DFT results

Q: What does r2SCAN give for BaNiCuP₂ [I4̄m2]?
A: The intraband plasma frequency is 4.43 eV, the root-mean-square Fermi velocity is 4.92 ×10⁵ m/s, the bulk resistivity × electron mean free path is 13.0 ×10⁻¹⁶ Ω m², the minimum plasma frequency is 2.95 eV, the Drude plasma energy (maximum over directions) is 5.01 eV and the resistivity–mean free path product along the best axis is 10.2 ×10⁻¹⁶ Ω m².

Q: What does PET-OMat-S (machine-learned potential) give for Ti₅Pb₃ [Cmmm]?
A: The modulus of rigidity (Hill average) is 20.99 GPa, the E_Hill is 58.53 GPa, the νH is 0.394, the polycrystalline longitudinal sound velocity is 3.653 km s⁻¹, the polycrystalline shear wave velocity is 1.526 km s⁻¹ and the Debye characteristic temperature from elastic data is 189.9 K.

Q: What does BEEF-vdW give for BaSrTi₂O₆ [R3m]?
A: The average volume per atom is 13.0 Å³/atom.

Q: What does SOGGA give for Al₅N₃As₂ [Cm]?
A: The average volume per atom is 14.2 Å³/atom.

Task: estimate the r2SCAN+rVV10 result for La₅Sb₄S [Immm].
Answer: imaginary part of the interband dielectric function at 0.5 eV 3.2, imaginary part of the interband dielectric function at 0.75 eV 1.2, imaginary part of the interband dielectric function at 1 eV 1.4, imaginary part of the interband dielectric function at 1.25 eV 3.8, imaginary part of the interband dielectric function at 1.5 eV 7.7 and imaginary part of the interband dielectric function at 2 eV 8.3

Q: What does r2SCAN+D3(BJ) give for Hf₂Ta₂Te₃SSe₄ [Cm]?
A: The crystallographic density Dx is 7.922 g/cm³, the mean distance to the closest neighbouring atom is 2.619 Å, the lattice parameter along the a axis is 12.74 Å, the b is 7.317 Å, the c-axis lattice parameter is 9.013 Å and the lattice angle β of the conventional cell is 133.7 deg.

Q: What does rev-vdW-DF2 give for Sn₃ZrS₃Se₅ [P3m1]?
A: The hole eff. mass (directional harmonic avg.) is 0.821 m₀.

Task: estimate the r2SCAN result for Th₂Fe₂In [Cmmm].
Answer: DOS(EF) (with SOC) 0.79 per eV per atom

Task: estimate the r2SCAN+DMFT at 600 K with a fixed double counting, paramagnetic result for La₃Co₈Tl₂ [P3̄m1] (double counting: fixed, bands: r2scan, kelvin: 600).
Answer: band gap of the paramagnetic state from DMFT 0.0 eV, maximum persistent local moment μ_loc (one Cartesian component, paramagnetic DMFT) 0.62 μB and largest instantaneous local magnetic moment along one axis from DMFT 1.52 μB

Q: What does r2SCAN give for Hf₄AlSnC₂ [P6̄m2]?
A: The average Hf Bader charge is 1.60 e, the average Al Bader charge is -0.91 e, the average Sn Bader charge is -0.97 e and the average C Bader charge is -2.26 e.

Task: estimate the r2SCAN + SOC result for mobile electrons in CaBiO₃ [R3].
Answer: Seebeck coefficient at 600 K and a carrier concentration of 1e+18 cm⁻³ -796 μV/K, Seebeck coefficient at 600 K and a carrier concentration of 1e+19 cm⁻³ -597 μV/K, Seebeck coefficient at 600 K and a carrier concentration of 1e+20 cm⁻³ -399 μV/K and Seebeck coefficient at 600 K and a carrier concentration of 1e+21 cm⁻³ -199 μV/K

Task: estimate the r2SCAN with HSE06's shift result for amorphous (Ti₀.₉₁Ge₀.₀₉)O₂ (remark: a learned potential made the glass).
Answer: theoretical optical band gap (Tauc) 4.012 eV and index of refraction at 633 nm 2.381

Q: What does r2SCAN+rVV10 give for Pb₅SnS₅Te [P3m1] (-1% equibiaxial strain in (112̄0)) (remark: without LO-TO splitting)?
A: The maximum zone-center phonon frequency (no LO-TO splitting) is 246 1/cm.

Q: What does strained cells' stresses (r2SCAN+rVV10) give for HgCd2Te3 [Cmc21] (temperature: 600, bands: hse06, carriers: holes, doping: 19)?
A: The longitudinal elastic stiffness given to AMSET is 60 GPa.

Task: estimate the PBEsol+DMFT result for Ni₇Cu₂ [P3̄1m].
Answer: maximum PM-phase persistent d-shell moment 0.328 μB, maximum instantaneous local moment of a d shell 1.025 μB and mass enhancement m*/m 2.215

Q: What does r2SCAN give for Na₂CuHgF₈ [P1̄]?
A: The effective mass of electrons at an angle of 19° to [101̄] is 2.8 m₀ and the effective mass of electrons at an angle of 22° to [11̄1] is 19 m₀.

Q: What does r2SCAN give for La₂Au₃Sb [Fmmm] (remark: metallic, and in good metals electrons carry most of the heat)?
A: The ratio of bulk modulus to shear modulus is 2.59, the vl is 3.36 km s⁻¹, the shear wave velocity is 1.70 km s⁻¹, the Debye velocity is 1.90 km s⁻¹, the θD is 193 K and the lower limit of lattice thermal conductivity is 0.44 W/m·K.

Q: What does HSEsol give for RbLiHgF₆ [P312] (in the KLiHgF₆ lattice) (remark: without LO-TO splitting)?
A: The maximum zone-center phonon frequency (no LO-TO splitting) is 494 1/cm.

Q: What does r2SCAN give for ScPtZnAl [F4̄3m]?
A: The stiffness matrix element C11 is 157 GPa, the stiffness matrix element C12 is 123 GPa and the stiffness matrix element C44 is 66.6 GPa.

Task: estimate the r2SCAN result for Sc₇Fe₂Se₂ [Imm2].
Answer: average volume per atom 20.0 Å³/atom

Q: What does HSE06 give for Ba₂PbB₆O₁₂ [R3̄c]?
A: The theoretical energy gap is 5.42 eV.

Q: What does AFQMC on the volume (with the RPA's size correction) give for Ca₅ZnO₆ [C2/m]?
A: The bulk modulus K calculated with AFQMC is 128 GPa, the V_AFQMC is 13.14 Å³/atom and the relative change in cell volume on going from DFT to auxiliary-field QMC is 0.5 %.

Task: estimate the r2SCAN result for NbRuP [F4̄3m].
Answer: hole eff. mass (directional harmonic avg.) 0.597 m₀

Task: estimate the r2SCAN result for a film of Pt₂Si on Si(110), with interfacial Te.
Answer: interfacial energy 0.65 J m⁻²